Crystal	Symmetry	System	Theory	S at carrier concentration 1e+18 cm⁻³ and T = 300 K [μV/K]	S at carrier concentration 1e+19 cm⁻³ and T = 300 K [μV/K]	S at carrier concentration 1e+20 cm⁻³ and T = 300 K [μV/K]	S at carrier concentration 1e+21 cm⁻³ and T = 300 K [μV/K]
MgSc2HfO6	R3	electrons	HSE06+SOC	-780	-582	-385	-199
Al1 F1 O3 Sr2	No. 129	hole carriers	HSE06+SOC	592	394	196	38